| Crystal | Space group | Functional | Result |
|---|---|---|---|
| Cr2 P1 Pt8 | No. 123 | r2SCAN | absorption cross section per unit volume of a small sphere in water from 400 to 700 nm 11 μm²/μm³; absorption cross section per unit volume of a small sphere in water from 700 to 1350 nm 4.0 μm²/μm³ |
| Pa8 S17 Zr1 | No. 12 | r2SCAN | formation energy -1.92 eV atom⁻¹ |
| BaLaZnRuO6 | P1 | r2SCAN shifted to the HSE06 gap | calculated absorption onset energy minus bandgap 0.12 eV; direct optical absorption onset E_onset at 10 μm⁻¹ 2.97 eV; optical absorption coefficient for vertical transitions at a wavelength of 589 nm 0.00 per μm; maximum theoretical PV efficiency for a 0.5-micrometer-thick absorber (direct absorption only) 7.6 % |
| Ta2VFe5B2 | P4/mbm | r2SCAN | electric field gradient V_zz at Ta 10.3 ×10²¹ V/m²; asymmetry parameter η of the Ta EFG tensor 0.18; unsigned quadrupole coupling constant (QCC) of Ta 790 MHz; Ta NQR frequency ν_NQR (highest line) 169 MHz; electric field gradient V_zz at V -0.96 ×10²¹ V/m²; asymmetry parameter η of the V EFG tensor 0.00 |
| Ir4 Sc1 Ti3 | No. 123 | r2SCAN | formation energy -0.95 eV atom⁻¹ |
| Cl3 Pr3 Ru1 | No. 62 | r2SCAN, from the optical spectrum | intraband plasma energy ħω_p 1.33 eV |
| Ga4Al2Bi | C2/m | r2SCAN | shear modulus 12.0 GPa; Young's modulus 33.5 GPa; negative ratio of transverse to axial strain 0.39; ρ 6.48 g/cm3; inverse volume compressibility 45.8 GPa; universal anisotropic index 2.1 |
| N3 Nb1 Ta2 | No. 8 | PBEsol | volume per atom 10.6 A^3/atom |